formula; space group; system; method; remark; result
PtAl(100) deposited on Ho2O3(100); -; -; r2SCAN+rVV10; this method failed a lab check: work of separation; separation work 1.25 J/m^2
Bi2CsCl7; Cmmm, orthorhombic; -; r2SCAN+rVV10; -; "cesium electric field gradient (Vzz) -3.75 ×10²¹ V/m²; asymmetry parameter of the electric field gradient at Cs 0.93; Cs quadrupolar coupling magnitude 0.311 MHz; highest zero-field quadrupole resonance frequency of the Cs nuclei 0.061 MHz; bismuth electric field gradient (Vzz) 11.1 ×10²¹ V/m²; asymmetry parameter of the electric field gradient at Bi 0.85"
bulk 2H-tungsten disulfide; -; interstitial Co (Co_i) diffusion, q = +1, unpaired electrons: 2; r²SCAN; this method missed its lab check; migration barrier in the (0 0 1) plane 0.54 eV
ZrS2(0001) deposited on Cu2HgSiTe4(001); -; -; r2SCAN+rVV10; -; "separation work 0.389 J/m^2; shortest film–substrate distance 2.27 Å; interface dipole 0.909 eV"
Sn3Bi2S6; C2/m, monoclinic; -; r2SCAN+rVV10; -; "elastic stiffness constant C11 53.1 GPa; elastic stiffness constant C12 32.0 GPa; elastic stiffness constant C13 21.6 GPa; elastic stiffness constant C22 89.0 GPa; elastic stiffness constant C23 21.4 GPa; elastic stiffness constant C33 59.2 GPa"
HgAgKGeS4; I-4, tetragonal; -; a fit to the RPA's screening (on r2SCAN's bands); -; inverse screening radius 1.22 Å⁻¹
Ir2NpSi2(100) slab; P4/nmm, tetragonal; 8.2 Å slab; r²SCAN; not the ground state; vacuum work function 4.33 eV
Bi2NiTiO6; R3; -; r2SCAN+U; -; "electron DOS effective mass 1.2 m_0; NC (300 K) 3.2e+19 cm^-3; energy distance to the next-lowest conduction band with the same spin orientation 0.24 eV; effective mass of holes 3.3 m_0; density-of-states mass md* for holes 11 m_0; effective density of states in the valence band at room temperature 9.8e+20 cm^-3"
Bi2PrO4Br; P4/mmm, tetragonal; at a temperature of 600 K; r²SCAN; -; "lattice thermal conductivity κL 2.7 W/mK; lattice thermal conductivity κ_pure of isotopically pure material 2.7 W/mK; phonon thermal conductivity for a grain size of 100 nm 2.3 W/mK; thermal diffusivity due to phonons 1.3 mm²/s; constant-volume heat capacity 2.17 MJ/(m³ K); specific-heat-weighted anharmonic phonon linewidth in percent of frequency 7.4"
V2B3/GaP(110); -; -; r2SCAN with HSE06 band edges; this method failed its lab check; "Schottky barrier height for electrons 1.06 eV; Schottky barrier height for holes 1.18 eV"
Sn2(PO4)Cl (tin(II) chloride phosphate); Ama2, orthorhombic; -; r²SCAN; -; "number of electrons in occupied 2p states per O atom 5.0; centroid of the occupied O 2p PDOS (E_VBM = 0) -4.61 eV; number of electrons in occupied 3p states per Cl atom 5.5; centroid of the occupied Cl 3p PDOS (E_VBM = 0) -2.52 eV"
SbNTe; P21/c; -; LDA; doubtful: the result may have an error that comes from the set-up or the analysis; frequency of the lowest Γ-point optical mode (negative values denote imaginary frequencies) 11.04 cm-1